DFT results

Crystal & Space group & Functional & Remark & Result \\
\hline
GaAl$_2$B$_2$P$_5$ & No. 160 & PET-MAD-S 1.6 (machine-learned potential) & - & unit cell volume (hexagonal axes) 503.4 Å³; number of atoms in the cell 30 \\
Mn-Co-Ga compound Mn$_4$CoGa & No. 12 & PBEsol & doubtful & volume of the conventional unit cell (12 atoms) 134.9 Å³; volume per atom 11.24 Å³ \\
barium gold silicide (BaAu$_2$Si$_2$) & No. 139 & r2SCAN & - & unit cell volume 221.1 Å³; number of atoms in the cell 10 \\
lanthanum indium aluminum oxide (LaInAl$_2$O$_6$) & No. 155 & r2SCAN & - & unit cell volume (hexagonal axes) 314.4 Å³; number of atoms in the cell 30 \\